First-principles data

1. Hf$_{2}$SiN [P6$_{3}$/mmc, #194]: DFT (LDA) unit-cell volume 113.7 Å³, number of formula units Z 2
2. GaNi$_{6}$Sb [P4/mmm, #123]: DFT (r2SCAN) cell volume (8 atoms) 94.32 Å³
3. In$_{8}$N$_{7}$P [Cm, #8]: GFN1-xTB (tight binding) unit cell volume (32 atoms) 591.9 Å³
4. WPSe$_{5}$ [C2/c, #15]: DFT-PBEsol cell volume (Z = 4) 668.6 Å³
5. MoTaN [P4/nmm, #129]: DFT (r2SCAN) volume of the conventional unit cell (Z = 2) 74.34 Å³
6. MgZnHf2O6 [R3]: DFT-PBEsol conventional cell volume (hexagonal axes) 341.4 Å³, number of formula units Z 3, volume per atom 11.38 Å³
7. MgCd$_{4}$Te$_{5}$ [R$\bar{3}$m, #166]: PET-OMAD-S (machine-learned potential) cell volume V (hexagonal axes) 801.7 Å³, number of formula units Z 3
8. NaPtPS4 [I4/mcm]: DFT (LDA) unit cell volume (28 atoms) 589.3 Å³